We ran r²SCAN+U on MgCoF₆ (space group R3̄) (at 600 K) and found that its frequency ω at which the normalized cumulative κL of 100 nm grains reaches 50% is 79 cm^-1 and its frequency ω at which the normalized cumulative κL of 100 nm grains reaches 90% is 304 cm^-1.